Computed values

1. monoclinic Ca4Al5O10(AsO4) (Cm, no. 8): r2SCAN meta-GGA total magnetic moment 0.00 μB per formula unit
2. rhombohedral TiReS3Se (R3m, no. 160): optB88-vdW total magnetic moment 0.32 μB per formula unit